First-principles data

According to DFT (PBEsol), WCo₄Al₅ (space group No. 123) has a single-crystal elastic constant C13 of 180.4 GPa, a single-crystal elastic constant C33 of 190.5 GPa, a single-crystal elastic constant C44 of 141.2 GPa, a largest local magnetic moment (spin contribution) of 0.149 μ_B, a Poisson's ratio (Hill) of 0.329 and a longitudinal sound velocity vl (polycrystalline) of 6.151 km/s.
At the r²SCAN+U+rVV10 level, TiICl₂ (space group No. 2) shows an E above hull of 9 meV atom⁻¹, a mass density of 3.47 g/cm³ and a spin-orbit-corrected formation energy per atom of -1.563 eV per atom.